Computed values

crystal  space group  functional  remark  highest zone-center phonon frequency [cm⁻¹]
LaTeO4F  C2/m  DFT (r2SCAN)  without LO-TO splitting  854